First-principles data

r2SCAN+rVV10 gives InGa2Cl7 (space group Pna21, no. 33) a ∂Eg/∂p of -221 meV/GPa, a calculated hydrostatic deformation potential of the gap (dE_g/dlnV) of 3.04 eV, a calculated volume deformation potential of the minimum direct band gap of 3.12 eV and a bulk modulus −V(∂P/∂V) of 13.7 GPa.
r²SCAN gives RbSbF6 (space group R-3, no. 148) a Rb-projected ⟨ωph⟩ of 72 cm⁻¹, a Sb-projected ⟨ωph⟩ of 243 cm⁻¹ and a F-projected ⟨ωph⟩ of 310 cm⁻¹.